Within r2SCAN, TiTa2Ge2 in P4/mbm is found to have a unit cell volume of 162.5 Å³ and a number of formula units Z of 2.
cubic Br6CsRbSn in No. 216 was studied in PBE, where its unit cell volume (Z = 4) equals 1377 Å³.
Within HSE06+D3, monoclinic Bi2O2Sr2Te3 in No. 12 is found to have a unit cell volume (Z = 2) of 475.4 Å³ and a volume per atom of 26.41 Å³.
orthorhombic AlNi3Y4 in No. 25 was studied in r2SCAN, where its unit cell volume (8 atoms) equals 169.8 Å³.
tetragonal O4TaTi in No. 109 was studied in PBEsol, where its unit cell volume equals 266.7 Å³, its number of atoms in the cell equals 24 and its volume per atom equals 11.11 Å³.
Within r2SCAN, K12Au5Bi in Immm is found to have a unit cell volume (36 atoms) of 1431 Å³.
Within r2SCAN, orthorhombic Co3P5Si in No. 31 is found to have a unit cell volume of 232.2 Å³ and a number of atoms in the cell of 18.
Within r2SCAN, tetragonal Ag2HfIn2Pd2Zr in No. 115 is found to have a unit cell volume of 146.6 Å³ and a number of formula units Z of 1.
Within PET-OMat-S (machine-learned potential), orthorhombic BaBi2Cu2S6Sr in No. 38 is found to have a unit cell volume of 569.7 Å³ and a number of atoms in the cell of 24.
Within HSE06, monoclinic Ca7O16SnV8 in No. 5 is found to have a unit cell volume (64 atoms) of 750.7 Å³.
Within r2SCAN, trigonal CoNiP4W2 in No. 164 is found to have a unit cell volume of 105.8 Å³ and a number of atoms in the cell of 8.
Within HSE06, PdGaSn in F-43m is found to have a unit cell volume (12 atoms) of 239.7 Å³.
tetragonal Mo2Ta5 in No. 139 was studied in HSE06, where its unit cell volume equals 241.0 Å³ and its number of atoms in the cell equals 14.
tetragonal KTe2Tl in No. 140 was studied in vdW-DF-cx, where its unit cell volume equals 546.8 Å³ and its number of atoms in the cell equals 16.
Within HISS, AlB2-type manganese diboride is found to have a unit cell volume of 25.43 Å³ and a number of formula units Z of 1.
Within MACE-MPA-0 (machine-learned potential), Sn8PbGe in P4/m (remark: doubtful: it relaxed to a cell whose proportions differ from the given one's by over 8%) is found to have a unit cell volume of 272.8 Å³, a number of atoms in the cell of 10 and a volume per atom of 27.27 Å³.